Computed values

Ta3Ir2PdGaIn2 in Amm2 by r²SCAN -> volume of the unit cell (Z = 2) 301.3 Å³, volume per atom 16.74 Å³
orthorhombic Ag₂CuIn in Pmm2, no. 25 by r²SCAN -> volume of the unit cell (Z = 2) 135.4 Å³
Mo4Se5Te3 in Pm by PET-OMat-S+D3(BJ) (machine-learned potential) -> volume of the unit cell (12 atoms) 259.4 Å³, volume per atom 21.62 Å³
tetragonal FeIn₃Sc₄ in P4/mmm, no. 123 by r²SCAN -> volume of the unit cell (Z = 1) 167.0 Å³
orthorhombic gadolinium molybdate (Gd₂Mo₃O₁₂) in Pba2, no. 32 by r²SCAN -> volume of the unit cell (68 atoms) 1164 Å³, volume per atom 17.12 Å³
Li2SO4 in Cmcm by r²SCAN -> volume of the unit cell (Z = 4) 271.9 Å³
monoclinic CGaTi₃ in C2/m, no. 12 by PET-MAD-S 1.6 (machine-learned potential) -> volume of the unit cell (Z = 4) 284.3 Å³
orthorhombic Ge₅Sn in Cmmm, no. 65 by GGA-PBEsol -> volume of the unit cell 237.7 Å³, number of atoms in the cell 12, volume per atom 19.81 Å³
cubic double perovskite barium zinc tungstate by SCAN -> volume of the unit cell (Z = 4) 533.6 Å³
Cs2CaCl4 in I4/mmm by SevenNet-l3i5 (machine-learned potential) -> volume of the unit cell 514.5 Å³, number of atoms in the cell 14
rhombohedral IrMg₂Ru₄Si₃ in R-3m, no. 166 by r²SCAN -> volume of the unit cell (hexagonal axes) 394.8 Å³, number of formula units Z 3
monoclinic AlKTe₂ in C2, no. 5 by vdW-DF3-opt1 -> volume of the unit cell (Z = 4) 646.4 Å³, volume per atom 40.40 Å³
rhombohedral AgCu₃P₁₀Sn in R3m, no. 160 by HSE06 -> volume of the unit cell (hexagonal axes) 872.6 Å³, number of atoms in the cell 45, volume per atom 19.39 Å³
tetragonal H₆LaLiSr in I4mm, no. 107 by r2SCANh -> volume of the unit cell (Z = 2) 198.4 Å³
orthorhombic AlCuGaLiSe₄ in Ama2, no. 40 by GGA-PBEsol -> volume of the unit cell 705.6 Å³, number of formula units Z 4, volume per atom 22.05 Å³
hexagonal In₂IrMg₄Pt in P-6m2, no. 187 by GGA-PBEsol -> volume of the unit cell 153.6 Å³, number of atoms in the cell 8
tetragonal GaPt₉V₂ in P4/mmm, no. 123 by r²SCAN -> volume of the unit cell 178.1 Å³, number of atoms in the cell 12
rhombohedral Al₂As₄Ga₃P in R3m, no. 160 by MACE-MPA-0+D3(BJ) (machine-learned potential) -> volume of the unit cell (hexagonal axes) 669.1 Å³, number of formula units Z 3
hexagonal AlPtTi in P6₃/mmc, no. 194 by r2SCAN+SOC -> volume of the unit cell (Z = 2) 91.32 Å³
rhombohedral B₄MoTi₃ in R-3m, no. 166 by r²SCAN -> volume of the unit cell (hexagonal axes) 272.8 Å³, number of formula units Z 3
rhombohedral potassium chromite (KCrO₂) in R-3m, no. 166 by r2SCAN+rVV10 -> volume of the unit cell (hexagonal axes) 141.7 Å³, number of atoms in the cell 12
triclinic Cs₈Cu₁₆MoSe₃₂V₇ in P1, no. 1 by r2SCAN+rVV10 -> volume of the unit cell 1655 Å³, number of atoms in the cell 64
rhombohedral In₇S₄₈SbSc₂₄ in R3, no. 146 by r2SCANh -> volume of the unit cell (hexagonal axes, 240 atoms) 5150 Å³
Cd3ZnSe4 in Amm2 by GGA-PBEsol -> volume of the unit cell (16 atoms) 425.5 Å³, volume per atom 26.59 Å³